Computed values

r2SCAN+rVV10 run on chalcopyrite MgSiAs2 finished: unit cell volume (Z = 4) = 371.2 Å³
PET-OMat-S (machine-learned potential) run on orthorhombic SrPdFeSb2 (F222, #22) finished: volume of the unit cell = 470.6 Å³, number of formula units Z = 4, volume per atom = 23.53 Å³
BEEF-vdW run on Hf3Ta4TiSi4 (Amm2) finished: cell volume = 406.7 Å³, number of atoms in the cell = 24
SevenNet-0 (machine-learned potential) run on ScAlB2N4 (Pm) finished: unit cell volume = 70.48 Å³, number of formula units Z = 1
r2SCAN run on CeNiBi (F-43m) finished: unit-cell volume = 290.6 Å³, number of formula units Z = 4
LDA run on cubic LiCoNiGe (F-43m, #216) finished: unit cell volume = 167.7 Å³, number of formula units Z = 4
r2SCAN run on monoclinic Er5Rh2O12 (C2/m, #12) finished: unit cell volume = 481.1 Å³, number of formula units Z = 2, volume per atom = 12.66 Å³
TM run on tetragonal ZrTaSi (P4/nmm, #129) finished: unit-cell volume = 107.6 Å³, number of formula units Z = 2
SG4 run on tetragonal SnPbTe2 (P4/mmm, #123) finished: unit cell volume = 127.3 Å³, number of atoms in the cell = 4
r2SCAN run on rhombohedral Ti2InN (R-3m, #166) finished: unit cell volume (hexagonal axes, 24 atoms) = 354.0 Å³, volume per atom = 14.75 Å³
r2SCAN run on tetragonal KTlCl4 (I41/a, #88) finished: volume of the conventional unit cell = 734.0 Å³, number of atoms in the cell = 24
r2SCAN run on monoclinic Co8Zn4Ga3Ge (C2/m, #12) finished: conventional cell volume (32 atoms) = 373.8 Å³, volume per atom = 11.68 Å³
r2SCAN run on orthorhombic HfMoSi4 (Cmme, #67) finished: unit cell volume = 352.7 Å³, number of formula units Z = 4, volume per atom = 14.69 Å³
TPSS run on tetragonal ZrAuSn2 (P4/mmm, #123) finished: cell volume = 84.52 Å³, number of formula units Z = 1
PBEsol run on tetragonal RuNiCu3 (I4mm, #107) finished: unit cell volume (Z = 2) = 116.2 Å³
SevenNet-0 (machine-learned potential) run on tetragonal V5CrSi2 (P-4m2, #115) finished: cell volume V (8 atoms) = 102.1 Å³
r2SCAN run on monoclinic AgCuO2 (P21/c, #14) finished: unit cell volume (8 atoms) = 92.51 Å³
PBEsol run on Zn4Hg2S5Se (P3m1) finished: volume of the unit cell (Z = 1) = 260.2 Å³, volume per atom = 21.69 Å³
PBE run on trigonal LaBi3O6 (P31c, #159) finished: conventional cell volume = 329.8 Å³, number of atoms in the cell = 20, volume per atom = 16.49 Å³
r2SCAN+rVV10 run on monoclinic NaCa2ScTe4 (P2/m, #10) finished: cell volume = 238.1 Å³, number of formula units Z = 1
r2SCAN+U run on triclinic ordered BaSr0.125Ca0.875MoF7 (P1, #1) finished: cell volume (80 atoms) = 1216 Å³
r2SCAN run on wurtzite AlSb finished: volume of the conventional unit cell (4 atoms) = 118.2 Å³
SevenNet-l3i5 (machine-learned potential) run on tetragonal Sc2LiGa2 (P4/mbm, #127) (remark: doubtful: it relaxed to a cell whose proportions differ from the given one's by over 8%) finished: volume of the conventional unit cell = 196.7 Å³, number of atoms in the cell = 10
PBE run on Co2MnSn (Fm-3m) finished: unit cell volume = 214.9 Å³, number of atoms in the cell = 16
r2SCAN run on orthorhombic ordered W1.5Mo0.5Rh (Fmm2, #42) finished: volume of the unit cell = 376.3 Å³, number of atoms in the cell = 24, volume per atom = 15.68 Å³
PET-OMat-S (machine-learned potential) run on high quartz (SiO2) finished: unit cell volume (Z = 3) = 126.2 Å³
LDA run on double perovskite Sr2AlTaO6 finished: unit-cell volume (Z = 4) = 455.8 Å³
r2SCAN run on hexagonal MgNi2In (P63/mmc, #194) finished: unit-cell volume = 120.1 Å³, number of formula units Z = 2
PBEsol run on cubic Cs2GeF6 (Fm-3m, #225) finished: conventional cell volume (36 atoms) = 718.4 Å³
r2SCAN+rVV10 run on K3NaP6 (F222) finished: volume of the conventional unit cell = 1050 Å³, number of formula units Z = 4
r2SCAN run on tetragonal TaIr8 (I4/mmm, #139) finished: unit-cell volume = 261.4 Å³, number of formula units Z = 2
AM05 run on PtFe2 (P-3m1) finished: cell volume V = 38.77 Å³, number of formula units Z = 1, volume per atom = 12.92 Å³